crystal	symmetry	functional	result
ThCs2Cl4F2	C2/m	r²SCAN+rVV10	unit-cell volume 535.0 Å³; number of formula units Z 2
InRh2Zr2	P4/mbm	PBEsol	cell volume V (Z = 2) 182.6 Å³